{"formula": "hexagonal BaAg5 (10-10)/body-centered cubic W (110), fit 3", "xc": "r2SCAN+rVV10", "work of separation [J/m²]": 2.73, "shortest distance across [Å]": 2.77, "contact potential [eV]": -0.841}
{"formula": "LaPdCuGa", "sg": "R3m, #160", "case": "(11-20) surface plane, film thickness 8.7 Å", "xc": "AM05", "density of states within about 0.2 eV of the Fermi level [states/eV per atom]": 0.757}
{"formula": "SrMgZn11", "sg": "C2/m, #12", "xc": "r²SCAN", "permittivity at 633 nm (ε1)": -26, "permittivity at 633 nm (ε2)": 32}
{"formula": "Ca3Mg8La", "sg": "R3m, #160", "case": "neutral Mg antisite on the La site, cell size N_atoms = 48", "xc": "r²SCAN", "density of states within about 0.4 eV of the Fermi level [states/eV per atom]": 0.662}
{"formula": "CaScZnGa", "sg": "F-43m", "xc": "GGA-PBEsol", "remark": "without LO-TO splitting", "top optical phonon [cm⁻¹]": 224}
{"formula": "Rb4TlZn3F12", "sg": "Im-3m, #229", "xc": "r²SCAN", "energy above hull [meV/atom]": 56, "cohesive energy [eV/atom]": 3.67, "density [g/cm³]": 5.24, "formation energy with spin-orbit coupling [eV/atom]": -2.657}
{"formula": "perovskite CaRhO3", "xc": "r²SCAN", "magnetisation [T]": 0.21, "spin polarisation at Fermi level [%]": -100}
{"formula": "Pd4Pt3Zn", "sg": "C2/m, #12", "xc": "r²SCAN", "energy of formation [eV per atom]": -0.18}
{"formula": "cubic GaSb", "case": "interstitial Ga", "xc": "DD-RSH-CAM", "transition level above valence band (+1/0) [eV]": 0.98, "transition level below conduction band (+1/0) [eV]": 0.00}
{"formula": "NiFeTa4O12", "sg": "Cmmm", "case": "at 600 K", "xc": "r2SCAN+U", "lattice thermal conductivity (a) [W/(m K)]": 3.3, "lattice thermal conductivity (b) [W/(m K)]": 3.3, "lattice thermal conductivity (c) [W/(m K)]": 3.0}
{"formula": "Sr2Pd3Sb", "sg": "R-3m, #166", "xc": "r²SCAN", "bulk modulus [GPa]": 79}
{"formula": "Li5Al3B2Te10", "sg": "I-4, #82", "xc": "B3LYP", "net moment [μB per atom]": 0.00}